r2SCAN run on Ir₃Al/a-Al₂O₃ interface (remark: a learned potential made the glass) finished: work function of the parted electrode = 4.603 eV, unrelaxed work of separation = 2.016 J/m²
r2SCAN shifted to the HSE06 gap run on Ag2Ga2GeO6 (C2/m) finished: refractive index at long wavelengths = 1.98, electronic permittivity = 3.90, refractive index at 589 nm = 2.02, birefringence at long wavelengths = 0.026, birefringence at 589 nm = 0.027, onset of direct absorption at 1 per μm = 4.26 eV
PBEsol run on HfNi₄S₄ (No. 121) (remark: without LO-TO splitting) finished: highest zone-center phonon frequency = 455 cm-1
r2SCAN run on ZnGa2Al2 (Ibam) finished: reflectance (450 nm) = 83 %, reflectance (550 nm) = 81 %, reflectance (633 nm) = 80 %, reflectance (650 nm) = 80 %
r2SCAN + SOC run on Ca4TiN4 (P-1), electrons finished: highest power factor over relaxation time (300 K) = 3.1 ×10¹⁰ W/(m K² s), highest power factor over relaxation time (600 K) = 8.4 ×10¹⁰ W/(m K² s), highest power factor over relaxation time (900 K) = 15 ×10¹⁰ W/(m K² s)
r2SCAN run on kyanite-type Al₂GeO₅ finished: bulk over shear modulus = 1.54, longitudinal sound speed = 8.60 km/s, transverse sound speed = 5.07 km/s, mean sound speed = 5.62 km/s, Debye temperature = 785 K, minimum lattice thermal conductivity = 2.3 W/(m K)
HSE06 run on P-4m2 CdZnTe2(001) [zincblende (100)] on F-43m GaSb(100), fit 2 (remark: not checked against measurements) finished: valence offset (film less substrate) = -0.54 eV, conduction offset (film less substrate) = 0.35 eV
r2SCAN run on Cu₈O₇ (No. 8) (remark: without LO-TO splitting) finished: highest zone-center phonon frequency = 657 cm-1
r2SCAN+rVV10 run on Y4GeTe2S (P2/m) finished: permittivity at 633 nm (ε1) = 4.2, permittivity at 633 nm (ε2) = 8.6
HSE06 run on MgZn5Se2Te4 (P3m1) finished: calculated smallest direct gap = 1.659 eV
HSE06 run on SrZnV₂O₇ (No. 14), (10-2) surface plane, O-terminated, with O and O beneath, from the bulk band edges finished: surface ionization energy = 8.5 eV
BEEF-vdW run on Mg₃CdO₄ (No. 65), P = 15 GPa finished: calculated band gap = 2.8 eV